First-principles data

Formula & Symmetry & Functional & Result \\
\hline
B2 AlRu & Pm-3m & PBE & volume of the conventional unit cell (Z = 1) 27.11 Å³ \\
Ti2W3 & R-3m & LDA & conventional cell volume (hexagonal axes) 229.3 Å³; number of atoms in the cell 15; volume per atom 15.29 Å³ \\
Na4Y2ScInSe8 & C2/m & PBEsol & unit cell volume (32 atoms) 769.9 Å³ \\
AlAuB4 & P6/mmm & PBEsol & volume of the conventional unit cell 56.12 Å³; number of formula units Z 1 \\
ordered Sc0.5Al0.5N & P-6m2 & PET-OMat-S (machine-learned potential) & unit-cell volume 47.79 Å³; number of atoms in the cell 4; volume per atom 11.95 Å³ \\
Ti4CoP & I422 & r2SCAN & unit cell volume (Z = 2) 174.3 Å³ \\
rutile-type PdF2 & - & CHGNet 0.3.0 (machine-learned potential) & volume of the unit cell 83.08 Å³; number of atoms in the cell 6 \\
MgCd2Zn3S6 & P3m1 & LDA & volume of the unit cell 250.8 Å³; number of atoms in the cell 12 \\
HfVMn & Imma & r2SCAN & unit cell volume (Z = 4) 192.0 Å³ \\
Sr3Y2Sb4 & I-4 & r2SCAN & cell volume 4276 Å³; number of atoms in the cell 126 \\
SrBaSi & P42/mmc & PBEsol & unit cell volume (Z = 2) 229.6 Å³; volume per atom 38.27 Å³ \\
Hf3SSe2Te3 & P3m1 & r2SCAN+rVV10 & conventional cell volume (Z = 1) 246.7 Å³ \\